trigonal NpU2Cs3S9 [P-3m1, trigonal] / HSE06 / calculated band gap 1.15 eV
orthorhombic TaAgCs2Te4 [Fddd, orthorhombic] / HSE06 / calculated band gap 2.21 eV
hexagonal Hf3Al3C5 (0001)/tetragonal CsAgO (110) interface / r2SCAN+rVV10 with HSE06 band edges (remark: this method failed a lab check: a barrier's change between two metals on one substrate) / electron barrier -0.0486 eV / hole barrier 2.78 eV
orthorhombic CdC2H3PO3·H2O [Pmn21, orthorhombic] / r2SCAN and r2SCAN+rVV10 (remark: signs depend on the cell's orientation) / ions' part of the Pockels coefficient (r33) 1.32 pm/V / ions' part of the Pockels coefficient (r23) -0.67 pm/V / ions' part of the Pockels coefficient (r13) 0.93 pm/V / ions' part of the Pockels coefficient (r51) 0.24 pm/V / ions' part of the Pockels coefficient (r42) 0.20 pm/V
β-dicalcium silicate [P21/c, monoclinic], T/K = 600 / r2SCAN / lattice thermal conductivity (a) 1.8 W/(m K) / lattice thermal conductivity (b) 2.2 W/(m K) / lattice thermal conductivity (c) 1.7 W/(m K)
monoclinic Sc2GeO5 [C2/c, monoclinic], (023) slab / r2SCAN / surface energy 1.17 J/m²
monoclinic Mo4WSe10 [Cm, monoclinic] / rVV10 / volume 21.3 Å³ per atom
NiLiZn5 [P4/mmm] / MACE-MPA-0 (machine-learned potential) / formation energy -0.09 eV per atom
orthorhombic gallium(III) sulfide [Cmc21, orthorhombic], NM calculation / r2SCAN+rVV10 / calculated band gap 2.73 eV; vs lab value: Ga2S3 (Cc): band gap 3.2 eV
tetragonal Zn4Fe5 [I4/mmm, tetragonal] / r2SCAN / states at the Fermi level 0.55 per eV per atom
B20 nickel monosilicide [P213, cubic], cobalt atom occupying a silicon lattice site, site fraction 1/16 / LDA / density of states within about 0.4 eV of the Fermi level 0.367 states/eV per atom
CaCd2Sb2 [P-3m1] / r2SCAN+rVV10 / mean Bader charge (Ca) 1.43 e / mean Bader charge (Cd) 0.36 e / mean Bader charge (Sb) -1.08 e
monoclinic C5H8BrCuF2NO2 [P21/m, monoclinic] / r2SCAN+rVV10 / energy above hull 209 meV/atom / cohesive energy 4.35 eV/atom / density 2.38 g/cm³
monoclinic PdNi3TiZr2As4 [Pm, monoclinic] / r2SCAN / nearest neighbours (Ni–As) 2.34 Å / nearest neighbours (Pd–As) 2.49 Å / nearest neighbours (Ti–As) 2.50 Å / nearest neighbours (Zr–Ni) 2.71 Å
tetragonal BeZnSe2 [P-4m2, tetragonal] / r2SCAN / bulk over shear modulus 1.78 / longitudinal sound speed 5.09 km/s / transverse sound speed 2.88 km/s / mean sound speed 3.21 km/s / Debye temperature 352 K / minimum lattice thermal conductivity 0.82 W/(m K)
tetragonal Cr4BaSb2O12 [I4/m, tetragonal] / r2SCAN+U / nearest neighbours (Sb–O) 1.94 Å / nearest neighbours (Cr–O) 1.95 Å / nearest neighbours (Ba–O) 2.76 Å